First-principles data

## S₃TeW₂ (space group P2/m, no. 10), isolated sheet, 3 ML
rev-vdW-DF2 results
cleavage energy: 0.44 J/m²

## Ni₂YZn (space group Pmma, no. 51), Pd replacing Ni (Pd(Ni)) (11-fold site), 12.5% Pd-doped
HSE06 hybrid DFT results
near-Fermi-level density of states (DOS, window half-width ≈ 0.4 eV): 0.478 states/eV per atom